bismuth telluroiodide (BiTeI) (#156) by r²SCAN (remark: signs depend on the cell's orientation) => second-order non-linear optical coefficient d31 -51.9 pm/V, second-order non-linear optical coefficient d22 -51.1 pm/V, second-order non-linear optical coefficient d33 3.77 pm/V
CsTbSiS4 (#19) by r²SCAN (remark: signs depend on the cell's orientation) => second-order non-linear optical coefficient d14 -0.72 pm/V
CsMgPO4·6H2O (#216) by r²SCAN (remark: signs depend on the cell's orientation) => second-order non-linear optical coefficient d14 0.99 pm/V
TlVO2(SO4)·3H2O (#4) by r²SCAN (remark: signs depend on the cell's orientation) => second-order non-linear optical coefficient d16 3.76 pm/V, second-order non-linear optical coefficient d22 1.55 pm/V, second-order non-linear optical coefficient d23 0.53 pm/V, second-order non-linear optical coefficient d14 -0.10 pm/V